First-principles data

Formula; Space group; Functional; Remark; Result
tetragonal ZnNdAsO; P4/nmm; PBEsol; -; "volume of the unit cell 138.4 Å³; number of formula units Z 2"
TaMoC2; P4/mmm; optB86b-vdW; -; "conventional cell volume 42.99 Å³; number of atoms in the cell 4; volume per atom 10.75 Å³"
α-AgGaO2; R-3m; vdW-DF-cx; -; unit cell volume (hexagonal axes, Z = 3) 146.9 Å³
trigonal Hg3PbSSe3; P3m1; r2SCAN; -; "unit cell volume 247.5 Å³; number of formula units Z 1"
orthorhombic GaZnLa; Pnma; r2SCAN; -; "unit cell volume 270.8 Å³; number of formula units Z 4; volume per atom 22.57 Å³"
tetragonal Al7NiDy2; I4_1md; PBE; -; "unit cell volume 751.6 Å³; number of atoms in the cell 40"
rhombohedral PtPb4O6; R-3c; SevenNet-l3i5 (machine-learned potential); -; cell volume (hexagonal axes, Z = 6) 1179 Å³
tetragonal Cu6La4O4Se5; I4/mmm; r2SCAN; -; "unit cell volume 677.2 Å³; number of atoms in the cell 38"
tetragonal GeP; -; r2SCAN; -; "unit cell volume 71.53 Å³; number of atoms in the cell 4; volume per atom 17.88 Å³"
tetragonal BiAuSr; I4_1md; PBEsol; -; "unit cell volume (12 atoms) 360.8 Å³; volume per atom 30.07 Å³"
defect chalcopyrite Ga2HgS4; -; r2SCAN; -; "unit cell volume 320.3 Å³; number of atoms in the cell 14; volume per atom 22.88 Å³"
monoclinic Ga2Cu2GeSiS8; C2; HSE06; -; "volume of the unit cell 564.2 Å³; number of formula units Z 2; volume per atom 20.15 Å³"
orthorhombic NbFeO4; Cmmm; HSE06; not the ground state; "unit cell volume (12 atoms) 132.8 Å³; volume per atom 11.06 Å³"
trigonal CrMo2S2Se4; P3m1; r2SCAN+rVV10; "not the ground state; doubtful"; unit cell volume (9 atoms) 177.5 Å³
cubic GaNiAgTi; F-43m; AM05; -; "unit cell volume (Z = 4) 225.6 Å³; volume per atom 14.10 Å³"
orthorhombic Sn2Cu3Au3; Pmmm; r2SCAN; -; "conventional cell volume 132.7 Å³; number of atoms in the cell 8"
monoclinic Hg6PbCaCl18; C2; HSE06+D3; -; "unit cell volume 1449 Å³; number of atoms in the cell 52"
monoclinic MoKCl3; C2/m; r2SCAN+U+rVV10; -; cell volume V (20 atoms) 544.4 Å³
tetragonal MnCoSe2; I-42d; r2SCAN; -; "unit cell volume 366.7 Å³; number of atoms in the cell 16"
ScCu2Zn; Pm-3m; PBEsol; -; "cell volume 230.4 Å³; number of atoms in the cell 16; volume per atom 14.40 Å³"
Pb5SeTe4; R3m; PBEsol; -; "volume of the conventional unit cell (hexagonal axes, 30 atoms) 1260 Å³; volume per atom 41.99 Å³"
monoclinic KBiC2O6; C2/c; HSE06; -; "volume of the conventional unit cell 585.6 Å³; number of atoms in the cell 40"
tetragonal RuTiHf2; P4/mmm; SevenNet-l3i5 (machine-learned potential); -; "unit cell volume 73.17 Å³; number of formula units Z 1; volume per atom 18.29 Å³"
trigonal Na2SiH6; P-3m1; r2SCAN; -; "cell volume 84.69 Å³; number of formula units Z 1"
GeBiSbSe4; I-4m2; PBEsol; -; volume of the unit cell (Z = 2) 368.7 Å³
zinc-blende FeN; -; r2SCAN; -; cell volume (8 atoms) 74.52 Å³
orthorhombic RuNb2MgSe6; Pmn2_1; r2SCAN+rVV10; -; "cell volume 1583 Å³; number of formula units Z 8"
hexagonal CuKTe; P6_3/mmc; r2SCAN; -; "volume of the conventional unit cell 171.7 Å³; number of formula units Z 2"
trigonal Hg2Cd4SeS5; P3m1; Stillinger-Weber (force field); -; volume of the unit cell (12 atoms) 304.7 Å³
Co2AlSi2; P-3m1; r2SCAN+rVV10; -; "conventional cell volume 59.87 Å³; number of formula units Z 1"
orthorhombic SiGe; Pmm2; PBE; -; unit cell volume (8 atoms) 175.6 Å³
rhombohedral MnHfB2O6; R-3; r2SCAN+U; -; "volume of the unit cell (hexagonal axes) 309.9 Å³; number of atoms in the cell 30"